Simulation summary

Formula; Symmetry; System; Theory; Remark; Result
film of trigonal CaMg2Sb2(0001) on trigonal Cs2PtC2(11-20); -; -; r2SCAN+rVV10; -; "work of separation 0.683 J/m^2; shortest distance across the interface 2.27 Å; interfacial dipole shift 1.59 eV"
amorphous Zr31.4Al2.4O66.3; -; -; r2SCAN with HSE06's shift; a learned potential made the glass; "theoretical Tauc gap energy E_T 5.047 eV; optical constant n at 633 nm 2.179"
RhSi; Pnma; -; r2SCAN + spin-orbit coupling; The undoped crystal's own electrons and holes change the coefficient by 10 μV/K or more up to 10²¹ per cm³ at 300 K, up to 10²¹ at 600 K and up to 10²¹ at 900 K, and the second set's often at heavier doping and lower temperature too. Those values, of which some even have their sign reversed, hang on the overlap, and on giving electrons and holes the same relaxation time. HSE06 gives these bands no gap; "intrinsic carrier conc. (T = 300 K) 8.5e+20 per cm³; intrinsic carrier conc. (T = 600 K) 1e+21 per cm³; intrinsic carrier conc. (T = 900 K) 1.3e+21 per cm³"
La2Ni4ZnTl3; P-4m2; -; MACE-MPA-0 (machine-learned potential); -; formation enthalpy -0.15 eV per atom
Ac2InSbO7; Imma; -; DFT-r2SCAN; -; "ΔE_hull 0.0 meV atom⁻¹; E_coh 5.58 eV per atom; mass density 8.08 g/cm3; spin-orbit-corrected formation energy per atom -2.679 eV per atom"
Cu3RuF8; C2; -; DFT-HSE06; -; theoretical bandgap 0.06 eV
Sn6Te5S; C2/m; -; r2SCAN+rVV10; -; N(E_F) 0.006 per eV per atom
C11H9F2NO2; P-1; -; r2SCAN+rVV10; -; "bulk modulus divided by modulus of rigidity 2.14; compressional wave velocity 3.65 km/s; transverse sound velocity 1.96 km/s; mean sound speed 2.19 km/s; Θ_D 310 K; κ_min 0.95 W/(m K)"
film of face-centered cubic Pt(111) on hexagonal Li3As(0001); -; -; r2SCAN+rVV10; this method failed a lab check: work of separation; work of separation 1.76 J/m^2
C15H15NO8; P-1; H vacancy, site 2i at 0.33 0.85 0.48, in equilibrium with the phases into which the crystal would decompose; r2SCAN+rVV10 with HSE06 band edges; -; "defect formation energy at the valence band maximum (q = 0) 2.12 eV; defect formation energy at the valence band maximum (q = -1) 5.55 eV"
rhombohedral Cs2O(0001) on a TiO2(100) [P42/mnm] substrate; -; -; r2SCAN+rVV10 with HSE06 band edges; -; "ΔE_v (Cs2O relative to TiO2) 2.54 eV; ΔE_c (Cs2O relative to TiO2) 1.43 eV"
Ba2BiRuO6; Fm-3m; -; DFT-HSE06; -; theoretical bandgap 1.49 eV
L12-ordered Au3Cu; -; -2% (111) biaxial strain; DFT-r2SCAN; doubtful; "DOS near E_F (about ±0.2 eV) 0.284 states/eV per atom; average Fermi velocity 9.364 10⁵ m/s; energy relative to the unstrained structure 6.833 meV atom⁻¹"
CaCu3Sn4O12; Im-3; -; DFT-r2SCAN; -; "ΔE_hull 34 meV atom⁻¹; E_coh 4.71 eV per atom; mass density 6.62 g/cm3; spin-orbit-corrected formation energy per atom -1.659 eV per atom"
Nb5RuGe2; P-4m2; -; DFT-PBEsol; -; lowest optical phonon frequency at Γ (imaginary shown as negative) 136.2 cm-1
C28H28CuN14; P-1; -; r2SCAN + spin-orbit coupling; -; "m_L(Cu) with the spin axis along [1 −0.45 −0.25] 0.022 Bohr magnetons; m_L(Cu) with the spin axis along [0.46 −0.21 1] 0.023 Bohr magnetons"
Sc3Ru4Ga; P4/mmm; -; DFT-r2SCAN; -; "principal component of the electric field gradient at the gallium site -2.48 ×10²¹ V/m²; (V_xx − V_yy)/V_zz at the Ga site 0.00; magnitude of the Ga quadrupole coupling constant 10.3 MHz; highest-frequency Ga NQR line 5.13 MHz"
Ti4SiN2S; P-6m2; -; DFT-r2SCAN; -; "intensity reflection coefficient at 450 nm 48 %; intensity reflection coefficient at 550 nm 59 %; intensity reflection coefficient at 633 nm 60 %; intensity reflection coefficient at 650 nm 60 %"
Cu2HgSnSTe3; Cm; ε_[010] = +3%, uniaxial; DFT-r2SCAN; -; "longest Hg bond length in the first coordination shell 2.844 Å; average lateral strain -0.918 %"
RuZnSn4; I4/mcm; -; DFT-r2SCAN; -; "Ru–Zn nearest-neighbor distance 2.73 Å; Ru–Sn nearest-neighbor distance 2.84 Å"
Cs2RhSe2; Immm; -; DFT-HSE06; -; theoretical E_g (direct) 1.15 eV
Cs6BaI8; R-3; -; r2SCAN+rVV10; -; "Ba–I nearest-neighbor distance 3.42 Å; Cs–I nearest-neighbor distance 3.82 Å"
NaBaCaAgBr6; R3; -; DFT-PBEsol; -; "polycrystalline shear modulus in the Voigt-Reuss-Hill approximation 5.99 GPa; isotropic Young's modulus in the Voigt–Reuss–Hill (VRH) scheme 16.53 GPa; elastic tensor component C11 30.97 GPa; elastic tensor component C12 20.05 GPa; elastic tensor component C13 19.27 GPa; elastic tensor component C33 28.92 GPa"
Y2HfZrAs4; P2/m; -; DFT-r2SCAN; -; "shear modulus of elasticity 65.7 GPa; modulus of elasticity 163 GPa; Poisson's coefficient ν 0.24; mass density 7.04 g/cm3; incompressibility K 104 GPa; universal anisotropy factor A_U 0.94"